Compound	Space group	Method	Electron mass (at 11° from c) [m_e]	Electron mass (along b) [m_e]	Electron mass (at 11° from the normal to the bc plane) [m_e]
Cs₂O₁₂Pu₃Ru	C2/m	r2SCAN	1.1	2.6	4.9